CeNi2Al3 intermetallic (space group P6/mmm) / r²SCAN / ΔE_hull: 13 meV atom⁻¹ / cohesive energy (E_coh): 4.62 eV per atom / DOS at EF: 0.66 per eV per atom / band-structure Sommerfeld coefficient γ_band: 9.30 mJ/(mol K²) / density ρ: 5.82 g/cm3
lanthanum nickel arsenide LaNiAs (space group P-6m2) / r²SCAN / ΔE_hull: 62 meV atom⁻¹ / cohesive energy (E_coh): 4.98 eV per atom / DOS at EF: 0.44 per eV per atom / band-structure Sommerfeld coefficient γ_band: 3.09 mJ/(mol K²) / density ρ: 7.33 g/cm3